DFT results

| Compound | Space group | Case | Method | Remark | E_b (positive means attraction) for Mg(Hf) (q = 0) + Ti(Hf) (q = 0) → (Mg(Hf)-Ti(Hf)) (q = 0) [eV] |
|---|---|---|---|---|---|
| ordered Hf0.5Zr0.5O2 | Pc, No. 7 | substitutional Ti impurity at the Hf site next to a substitutional Mg impurity at the Hf site, atomically ordered alloy | DFT-r2SCAN | the host may rearrange around Mg_Hf(0) | 0.39 |